Computed values

Task: estimate the r²SCAN result for NiPtZn3 [C2/c, no. 15].
Answer: energy above hull 34 meV/atom, cohesive energy 3.32 eV/atom, states at Fermi level 0.28 per eV per atom, unenhanced Sommerfeld coefficient 3.25 mJ/(mol K²), density 11.38 g/cm³ and formation energy with spin-orbit coupling -0.364 eV/atom

Task: estimate the r²SCAN result for AlGa2Mg5 [P6_3/mmc, no. 194].
Answer: energy above hull 83 meV/atom, cohesive energy 2.27 eV/atom, states at Fermi level 0.27 per eV per atom, unenhanced Sommerfeld coefficient 5.04 mJ/(mol K²) and density 2.84 g/cm³

Task: estimate the r²SCAN result for NiSn [Pbam].
Answer: energy above hull 18 meV/atom, cohesive energy 4.15 eV/atom, states at Fermi level 0.33 per eV per atom, unenhanced Sommerfeld coefficient 1.58 mJ/(mol K²), density 9.01 g/cm³ and formation energy with spin-orbit coupling -0.189 eV/atom
Experimentally, NiSn (phase not stated) has a formation enthalpy of -62.7 kJ/mol, or -0.325 eV/atom (298 K).

Q: What does r²SCAN give for CuIr2Mg8 [C2/m, no. 12]?
A: The energy above hull is 71 meV/atom, the cohesive energy is 3.11 eV/atom, the states at Fermi level is 0.34 per eV per atom, the unenhanced Sommerfeld coefficient is 8.9 mJ/(mol K²), the density is 5.46 g/cm³ and the formation energy with spin-orbit coupling is -0.205 eV/atom.

Task: estimate the r²SCAN result for Au2La4Pt5 [P2/m, no. 10].
Answer: energy above hull 14 meV/atom, cohesive energy 5.74 eV/atom, states at Fermi level 0.42 per eV per atom, unenhanced Sommerfeld coefficient 10.8 mJ/(mol K²), density 12.42 g/cm³ and formation energy with spin-orbit coupling -1.074 eV/atom

Q: What does r²SCAN give for PdPtSr4 [P4/mmm, no. 123]?
A: The energy above hull is 28 meV/atom, the cohesive energy is 3.39 eV/atom, the states at Fermi level is 0.15 per eV per atom, the unenhanced Sommerfeld coefficient is 2.16 mJ/(mol K²), the density is 5.34 g/cm³ and the formation energy with spin-orbit coupling is -0.547 eV/atom.

Task: estimate the r2SCAN+rVV10 result for Sr3Sb5 [P-1].
Answer: energy above hull 76 meV/atom, cohesive energy 3.31 eV/atom, states at Fermi level 0.34 per eV per atom, unenhanced Sommerfeld coefficient 6.32 mJ/(mol K²), density 5.47 g/cm³ and formation energy with spin-orbit coupling -0.841 eV/atom

Q: What does r²SCAN give for Cr5Mn [C2/m]?
A: The energy above hull is 26 meV/atom, the cohesive energy is 3.42 eV/atom, the states at Fermi level is 0.55 per eV per atom, the unenhanced Sommerfeld coefficient is 7.68 mJ/(mol K²) and the density is 6.55 g/cm³.

Task: estimate the r²SCAN result for NiTa5 [C2/m, no. 12].
Answer: energy above hull 108 meV/atom, cohesive energy 7.43 eV/atom, states at Fermi level 0.80 per eV per atom, unenhanced Sommerfeld coefficient 11.28 mJ/(mol K²), density 15.82 g/cm³ and formation energy with spin-orbit coupling -0.026 eV/atom

Q: What does r²SCAN give for Ce3N4Y [Cmmm, no. 65]?
A: The energy above hull is 16 meV/atom, the cohesive energy is 6.15 eV/atom, the states at Fermi level is 0.86 per eV per atom, the unenhanced Sommerfeld coefficient is 16.16 mJ/(mol K²) and the density is 7.36 g/cm³.

Q: What does r2SCAN+rVV10 give for Au2STe [Cm, no. 8]?
A: The energy above hull is 25 meV/atom, the cohesive energy is 3.36 eV/atom, the states at Fermi level is 0.08 per eV per atom, the unenhanced Sommerfeld coefficient is 0.76 mJ/(mol K²), the density is 9.52 g/cm³ and the formation energy with spin-orbit coupling is -0.051 eV/atom.

Q: What does r²SCAN give for SrMg2Ga [P4/nmm]?
A: The energy above hull is 52 meV/atom, the cohesive energy is 2.25 eV/atom, the states at Fermi level is 0.46 per eV per atom, the unenhanced Sommerfeld coefficient is 4.40 mJ/(mol K²) and the density is 3.14 g/cm³.

Q: What does r²SCAN give for Ir5La8Pd [I-4, no. 82]?
A: The energy above hull is 0.0 meV/atom, the cohesive energy is 5.86 eV/atom, the states at Fermi level is 0.52 per eV per atom, the unenhanced Sommerfeld coefficient is 17.1 mJ/(mol K²), the density is 9.84 g/cm³ and the formation energy with spin-orbit coupling is -0.745 eV/atom.

Q: What does r²SCAN give for La14AlSn [P4/mmm]?
A: The energy above hull is 28 meV/atom, the cohesive energy is 4.04 eV/atom, the states at Fermi level is 1.03 per eV per atom, the unenhanced Sommerfeld coefficient is 38.7 mJ/(mol K²), the density is 6.28 g/cm³ and the formation energy with spin-orbit coupling is -0.175 eV/atom.

Q: What does r²SCAN give for Mg4RhSc5 [P4/mmm, no. 123]?
A: The energy above hull is 17 meV/atom, the cohesive energy is 3.47 eV/atom, the states at Fermi level is 0.83 per eV per atom, the unenhanced Sommerfeld coefficient is 19.6 mJ/(mol K²) and the density is 3.22 g/cm³.

Task: estimate the r²SCAN result for Cu2La4N [I4/mmm, no. 139].
Answer: energy above hull 68 meV/atom, cohesive energy 4.52 eV/atom, states at Fermi level 0.91 per eV per atom, unenhanced Sommerfeld coefficient 14.98 mJ/(mol K²) and density 6.31 g/cm³

Task: estimate the r²SCAN result for IrPdSb [P4/nmm, no. 129].
Answer: energy above hull 100 meV/atom, cohesive energy 4.83 eV/atom, states at Fermi level 0.17 per eV per atom, unenhanced Sommerfeld coefficient 1.17 mJ/(mol K²), density 13.01 g/cm³ and formation energy with spin-orbit coupling -0.215 eV/atom

Q: What does r²SCAN give for AsIn2Pt3 [Cmcm, no. 63]?
A: The energy above hull is 44 meV/atom, the cohesive energy is 4.67 eV/atom, the states at Fermi level is 0.34 per eV per atom, the unenhanced Sommerfeld coefficient is 4.86 mJ/(mol K²), the density is 12.87 g/cm³ and the formation energy with spin-orbit coupling is -0.522 eV/atom.

Q: What does r²SCAN give for Mg5Pt3 [I4/mcm, no. 140]?
A: The energy above hull is 47 meV/atom, the cohesive energy is 3.94 eV/atom, the states at Fermi level is 0.33 per eV per atom, the unenhanced Sommerfeld coefficient is 6.16 mJ/(mol K²), the density is 8.44 g/cm³ and the formation energy with spin-orbit coupling is -0.709 eV/atom.

Task: estimate the r²SCAN result for BiCGaSc4 [Cmcm, no. 63].
Answer: energy above hull 36 meV/atom, cohesive energy 4.89 eV/atom, states at Fermi level 0.10 per eV per atom, unenhanced Sommerfeld coefficient 1.68 mJ/(mol K²), density 5.41 g/cm³ and formation energy with spin-orbit coupling -0.757 eV/atom

Q: What does r²SCAN give for CoMn [R-3m, no. 166]?
A: The energy above hull is 267 meV/atom, the cohesive energy is 3.90 eV/atom, the states at Fermi level is 0.77 per eV per atom, the unenhanced Sommerfeld coefficient is 3.62 mJ/(mol K²) and the density is 7.47 g/cm³.

Q: What does r²SCAN give for BaLa2Ga6 [P6/mmm]?
A: The energy above hull is 39 meV/atom, the cohesive energy is 3.69 eV/atom, the states at Fermi level is 0.58 per eV per atom, the unenhanced Sommerfeld coefficient is 12.33 mJ/(mol K²) and the density is 6.06 g/cm³.

Task: estimate the r²SCAN result for Ge2Rh2Th [I4/mmm, no. 139].
Answer: energy above hull 23 meV/atom, cohesive energy 5.84 eV/atom, states at Fermi level 0.64 per eV per atom, unenhanced Sommerfeld coefficient 7.60 mJ/(mol K²), density 10.69 g/cm³ and formation energy with spin-orbit coupling -0.923 eV/atom

Q: What does r²SCAN give for V4Rh4Pd5 [I4/m]?
A: The energy above hull is 93 meV/atom, the cohesive energy is 4.96 eV/atom, the states at Fermi level is 0.77 per eV per atom, the unenhanced Sommerfeld coefficient is 23.5 mJ/(mol K²) and the density is 10.42 g/cm³.